At the r²SCAN level, amorphous Fe67B24Si9 (remark: a learned potential made the glass) shows a vibrational entropy S_vib at 300 K of 2.75 k_B per atom and a zero-point energy of 54.0 meV/atom.